First-principles data

K4HfSe4 [P42/nmc]
functional: r2SCAN+rVV10
calculated least direct gap: 3.24 eV
calculated band gap with spin-orbit coupling: 3.22 eV

Na4AcO4 [C2/m]
functional: HSE06
calculated least direct gap: 0.78 eV